Formula; Space group; Method; Result
strontium cerium plutonium oxide Sr2CePuO6; P21/c, monoclinic; r²SCAN+U; "average volume of strontium atoms by Bader partitioning 17.2 Å^3; average volume of cerium atoms by Bader partitioning 15.6 Å^3; average volume of plutonium atoms by Bader partitioning 16.1 Å^3; average volume of oxygen atoms by Bader partitioning 15.4 Å^3"
intermetallic Fe5CoIr6; C2/m, monoclinic; DFT (r2SCAN); "average volume of iron atoms by Bader partitioning 9.4 Å^3; average volume of cobalt atoms by Bader partitioning 9.7 Å^3; average volume of iridium atoms by Bader partitioning 17.1 Å^3"
lead thorium nitride PbTh2N2; I4/mmm, tetragonal; DFT (r2SCAN); "average volume of lead atoms by Bader partitioning 46.8 Å^3; average volume of thorium atoms by Bader partitioning 22.6 Å^3; average volume of nitrogen atoms by Bader partitioning 14.2 Å^3"
scandium hafnium titanium nitride Sc3Hf3TiN8; R-3m, rhombohedral; DFT (r2SCAN); "average volume of scandium atoms by Bader partitioning 8.9 Å^3; average volume of hafnium atoms by Bader partitioning 10.6 Å^3; average volume of titanium atoms by Bader partitioning 7.2 Å^3; average volume of nitrogen atoms by Bader partitioning 14.0 Å^3"
intermetallic Sc4CuZnAl2; R-3m, rhombohedral; DFT (r2SCAN); "average volume of scandium atoms by Bader partitioning 12.3 Å^3; average volume of copper atoms by Bader partitioning 22.8 Å^3; average volume of zinc atoms by Bader partitioning 23.0 Å^3; average volume of aluminum atoms by Bader partitioning 27.2 Å^3"
Np2ONS; P3m1, trigonal; DFT (r2SCAN); "average volume of neptunium atoms by Bader partitioning 18.3 Å^3; average volume of oxygen atoms by Bader partitioning 11.9 Å^3; average volume of nitrogen atoms by Bader partitioning 14.3 Å^3; average volume of sulfur atoms by Bader partitioning 24.5 Å^3"
lanthanum palladium platinum germanide La2Pd3PtGe4; P-4m2, tetragonal; DFT (r2SCAN); "average volume of lanthanum atoms by Bader partitioning 21.5 Å^3; average volume of palladium atoms by Bader partitioning 20.0 Å^3; average volume of platinum atoms by Bader partitioning 22.7 Å^3; average volume of germanium atoms by Bader partitioning 17.3 Å^3"
Ba2Ag3Al; Fmmm; DFT (r2SCAN); "average volume of barium atoms by Bader partitioning 29.7 Å^3; average volume of silver atoms by Bader partitioning 32.4 Å^3; average volume of aluminum atoms by Bader partitioning 25.1 Å^3"